At the DFT-r2SCAN level, Cu3Au [P63/mmc] shows a unit cell volume (Z = 2) of 104.2 Å³.